HSE06 with r2SCAN's spin-orbit shift run on PtTe2/PbI2 heterobilayer finished: calculated energy gap of PbI2 = 2.54 eV, calculated energy gap of PtTe2 = 0.646 eV
HSE06 with r2SCAN's spin-orbit shift run on TeO2/SnS heterobilayer finished: calculated energy gap of SnS = 2.126 eV, calculated energy gap of TeO2 = 3.665 eV
HSE06 with r2SCAN's spin-orbit shift run on GaS/SbI3 heterobilayer finished: calculated energy gap of SbI3 = 2.42 eV, calculated energy gap of GaS = 3.30 eV
HSE06 with r2SCAN's spin-orbit shift run on SnS/PtS2 heterobilayer finished: calculated energy gap of PtS2 = 2.62 eV, calculated energy gap of SnS = 2.13 eV
HSE06 with r2SCAN's spin-orbit shift run on Mo0.5W0.5S2/MoSeS heterobilayer finished: calculated energy gap of MoSeS = 1.94 eV, calculated energy gap of Mo0.5W0.5S2 = 2.05 eV
HSE06 with r2SCAN's spin-orbit shift run on CdBr2 on HfS2 finished: calculated energy gap of HfS2 = 2.01 eV, calculated energy gap of CdBr2 = 4.38 eV